Compound & Space group & Functional & Result & lab value \\
\hline
high-pressure rhombohedral Berthollet's salt & - & r2SCAN shifted to the HSE06 gap & long-wavelength refractive index 1.61; ion-clamped dielectric constant 2.58; index of refraction at 589 nm 1.62; long-wavelength birefringence 0.169; birefringence Δn at 589 nm 0.178; Abbe coefficient 56 & KClO3 (P21/m): size of the birefringence = 0.115 (at 589 nm); KClO3 (monoclinic, P21/m): refractive index = 1.409 (at 589 nm, lower of two listed indices) \\
potassium hexafluoroiodate(V) (KIF$_6$) & R$\bar{3}$ & r2SCAN shifted to the HSE06 gap+SOC & long-wavelength refractive index 1.68; ion-clamped dielectric constant 2.83; index of refraction at 589 nm 1.72; long-wavelength birefringence 0.025; birefringence Δn at 589 nm 0.019; Abbe coefficient 23 & - \\
monoclinic tin difluoride & - & r2SCAN shifted to the HSE06 gap & long-wavelength refractive index 1.86; ion-clamped dielectric constant 3.47; index of refraction at 589 nm 1.93; long-wavelength birefringence 0.086; birefringence Δn at 589 nm 0.111; Abbe coefficient 18 & - \\
Na$_2$TlNpCl$_6$ & R3 & r2SCAN+rVV10 shifted to the HSE06 gap & long-wavelength refractive index 1.71; ion-clamped dielectric constant 2.94; index of refraction at 589 nm 1.74; long-wavelength birefringence 0.002; birefringence Δn at 589 nm 0.005; Abbe coefficient 38 & - \\
triclinic FeMg2MoO6 & P1 & r2SCAN+U shifted to the HSE06 gap & long-wavelength refractive index 2.40; ion-clamped dielectric constant 5.76; index of refraction at 589 nm 2.14; long-wavelength birefringence 0.199; birefringence Δn at 589 nm 0.631; energy at which direct absorption first reaches 1 per micrometre 1.46 eV & - \\
CsK$_2$TaPo$_4$ & I$\bar{4}$2m & r2SCAN+rVV10 shifted to the HSE06 gap & long-wavelength refractive index 2.50; ion-clamped dielectric constant 6.24; index of refraction at 589 nm 3.01; long-wavelength birefringence 0.031; birefringence Δn at 589 nm 0.075; energy at which direct absorption first reaches 1 per micrometre 1.61 eV & - \\
Na$_5$AgP$_2$ & P6$_3$/mmc & r2SCAN shifted to the HSE06 gap & long-wavelength refractive index 2.57; ion-clamped dielectric constant 6.61; index of refraction at 589 nm 3.28; long-wavelength birefringence 0.551; birefringence Δn at 589 nm 1.312; energy at which direct absorption first reaches 1 per micrometre 1.75 eV & - \\
europium thioaluminate (EuAl$_2$S$_4$) & Cccm & r2SCAN shifted to the HSE06 gap & long-wavelength refractive index 2.05; ion-clamped dielectric constant 4.19; index of refraction at 589 nm 2.10; long-wavelength birefringence 0.033; birefringence Δn at 589 nm 0.034; Abbe coefficient 27 & - \\
trigonal RbK3Cr2O8 & P-3m1 & r2SCAN shifted to the HSE06 gap & long-wavelength refractive index 1.78; ion-clamped dielectric constant 3.15; index of refraction at 589 nm 1.83; long-wavelength birefringence 0.028; birefringence Δn at 589 nm 0.031; Abbe coefficient 20 & - \\
Sr$_3$PtGa$_{10}$O$_{20}$ & C2/m & r2SCAN shifted to the HSE06 gap & long-wavelength refractive index 1.83; ion-clamped dielectric constant 3.35; index of refraction at 589 nm 1.86; long-wavelength birefringence 0.058; birefringence Δn at 589 nm 0.063; Abbe coefficient 38 & - \\
2H-copper scandium oxide & P6$_3$/mmc & r2SCAN shifted to the HSE06 gap & long-wavelength refractive index 2.19; ion-clamped dielectric constant 4.81; index of refraction at 589 nm 2.30; long-wavelength birefringence 0.158; birefringence Δn at 589 nm 0.202; Abbe coefficient 15 & - \\
SrAl$_2$As$_2$O$_7$ & R32 & r2SCAN shifted to the HSE06 gap & long-wavelength refractive index 1.72; ion-clamped dielectric constant 2.96; index of refraction at 589 nm 1.75; long-wavelength birefringence 0.079; birefringence Δn at 589 nm 0.087; Abbe coefficient 39 & - \\